{"compound": "hexagonal ScAuAl", "space_group": "P6̄2c, hexagonal", "system": "(112̄2) facet, outermost layer Au, subsurface Au and Sc", "method": "DFT-r2SCAN", "E_vac − EF [eV]": 3.9}
{"compound": "tetragonal TaNi₂B₂", "space_group": "I4/mmm, tetragonal", "system": "(112) facet", "method": "DFT-r2SCAN", "E_vac − EF [eV]": 4.9}
{"compound": "trigonal K₂AlF₆", "space_group": "P3̄m1, trigonal", "system": "(112̄0) facet, 11.2 Å film", "method": "r2SCAN+D3(BJ)-ATM", "E_vac − EF [eV]": 8.6}
{"compound": "tetragonal Zr₂Si", "space_group": "I4/mcm, tetragonal", "system": "(101) facet", "method": "DFT-r2SCAN", "E_vac − EF [eV]": 3.3}
{"compound": "tetragonal Hf₂NbIn", "space_group": "P4/mmm, tetragonal", "system": "(101) facet, outermost layer Nb, subsurface Hf", "method": "DFT-r2SCAN", "E_vac − EF [eV]": 3.6}
{"compound": "tetragonal NiAgAl₂", "space_group": "P4/mmm, tetragonal", "system": "(110) facet, 6.1 Å film", "method": "DFT (LDA)", "E_vac − EF [eV]": 4.8}
{"compound": "trigonal Mg₂Pd₃Sb", "space_group": "P3̄m1, trigonal", "system": "(112̄0) facet, 6.8 Å film", "method": "DFT-r2SCAN", "E_vac − EF [eV]": 4.4}
{"compound": "orthorhombic NbRu₃Ni₂Al₄", "space_group": "Amm2, orthorhombic", "system": "(010) facet, 4.2 Å film", "method": "DFT-PBEsol", "E_vac − EF [eV]": 4.8}
{"compound": "tetragonal Ni₄Al", "space_group": "I4/m, tetragonal", "system": "(001) facet, 5.3 Å film", "method": "DFT (LDA)", "E_vac − EF [eV]": 5.0}
{"compound": "hexagonal YbAgSi", "space_group": "P6̄2m, hexagonal", "system": "(101̄0) facet, outermost layer Ag, subsurface Si", "method": "DFT-r2SCAN", "E_vac − EF [eV]": 4.2}
{"compound": "tetragonal NaFeP", "space_group": "P4/nmm, tetragonal", "system": "(100) facet, 11.3 Å film", "method": "DFT-PBEsol", "E_vac − EF [eV]": 3.5}
{"compound": "A15 V₃Co", "system": "(111) facet, outermost layer Co, subsurface 3 V", "method": "DFT-r2SCAN", "E_vac − EF [eV]": 3.9}
{"compound": "hexagonal GaTi₄N₃", "space_group": "P6₃/mmc, hexagonal", "system": "(101̄2) facet", "method": "DFT-r2SCAN", "E_vac − EF [eV]": 3.3}
{"compound": "rhombohedral Hf₂TaSe₆", "space_group": "R3̄, rhombohedral", "system": "atomically thin sheet, 4 layers", "method": "r2SCAN+rVV10", "E_vac − EF [eV]": 5.0}
{"compound": "NiAl₅", "system": "(110) slab, about 8 Å thick, with Cu for the outermost Al", "method": "DFT (LDA)", "E_vac − EF [eV]": 4.7}
{"compound": "cubic Ru₂FeSn", "space_group": "Fm3̄m, cubic", "system": "(111) facet, outermost layer Ru, subsurface Fe", "method": "DFT-r2SCAN", "E_vac − EF [eV]": 3.9}